{"compound": "Nb2AlGa", "space_group": "F222", "method": "PBEsol", "volume of the unit cell [Å³]": 524.5, "number of formula units Z": 8}
{"compound": "rhombohedral Hf1 O3 Sn1", "space_group": "R3m", "method": "LDA", "volume of the unit cell (hexagonal axes, Z = 3) [Å³]": 207.1}
{"compound": "monoclinic As2 Ba1 O8 V1", "space_group": "C2/m", "method": "r2SCAN", "volume of the unit cell (24 atoms) [Å³]": 345.8}
{"compound": "tetragonal Co5 Fe7 Ni1 Pt1", "space_group": "P4mm", "method": "EAM (force field)", "volume of the unit cell [Å³]": 160.6, "number of formula units Z": 1}
{"compound": "monoclinic Cu2 Ga1 In1 Se2 Te2", "space_group": "C2", "method": "r2SCAN+rVV10", "volume of the unit cell [Å³]": 408.8, "number of formula units Z": 2, "volume per atom [Å³]": 25.55}
{"compound": "A15 V3Ir", "space_group": "Pm-3n", "method": "r2SCAN", "volume of the unit cell (8 atoms) [Å³]": 107.6}
{"compound": "tetragonal Ni1 Ru1 Sn2 Sr1", "space_group": "P4/nmm", "method": "PBEsol", "volume of the unit cell [Å³]": 212.1, "number of formula units Z": 2}
{"compound": "orthorhombic Mn1 Mo2 Ta1", "space_group": "Immm", "method": "HSE06", "volume of the unit cell (Z = 2) [Å³]": 119.2}
{"compound": "orthorhombic Ga2 Ge1 S6 Sn1", "space_group": "Fdd2", "method": "RPBE", "volume of the unit cell [Å³]": 4368, "number of formula units Z": 16, "volume per atom [Å³]": 27.30}
{"compound": "tetragonal Cu2 Mn1 Se4 Si1", "space_group": "I-42m", "method": "optB88-vdW", "volume of the unit cell (Z = 2) [Å³]": 353.2}
{"compound": "hexagonal As1 Ba2 Br2 Cs1", "space_group": "P-6m2", "method": "r2SCAN", "volume of the unit cell [Å³]": 248.6, "number of formula units Z": 1, "volume per atom [Å³]": 41.43}
{"compound": "tetragonal Pb1 Sb1 Ti2 Zr2", "space_group": "I4mm", "method": "r2SCAN", "volume of the unit cell (12 atoms) [Å³]": 253.2}
{"compound": "monoclinic Al1 In1 N4 Sc2", "space_group": "C2/m", "method": "PBEsol", "volume of the unit cell [Å³]": 175.0, "number of formula units Z": 2, "volume per atom [Å³]": 10.94}
{"compound": "monoclinic Mo3 Se2 Te6 W1", "space_group": "Pm", "method": "rev-vdW-DF2", "volume of the unit cell [Å³]": 290.6, "number of formula units Z": 1, "volume per atom [Å³]": 24.21}
{"compound": "orthorhombic PtSi", "space_group": "Pnma", "method": "PBE", "volume of the unit cell (8 atoms) [Å³]": 123.1, "volume per atom [Å³]": 15.39}
{"compound": "hexagonal Cl2 Sn1", "space_group": "P63/m", "method": "r2SCAN+rVV10", "volume of the unit cell [Å³]": 489.4, "number of formula units Z": 6}